TaKSeF4 [Cc] by r2SCAN+rVV10 → magnetization M 0.00 μ_B/atom
Bi2AgO2Br3 [I4/mmm] by r2SCAN+rVV10 → magnetization M 0.00 μ_B/atom
AlTl2F5 [P4/mmm] by r²SCAN → magnetization M 0.00 μ_B/atom
HgThSe2 [R-3m] by r2SCAN+rVV10 → magnetization M 0.00 μ_B/atom
KSbBF7 [R3m] by r2SCAN+rVV10 → magnetization M 0.00 μ_B/atom
Mn2Rb2OSe2 [I4/mmm] by r²SCAN → magnetization M 0.00 μ_B/atom
Fe4YbGe2 [P4_2/mnm] by r²SCAN → magnetization M 1.46 μ_B/atom
CoThP [P6_3/mmc] by r²SCAN → magnetization M 0.00 μ_B/atom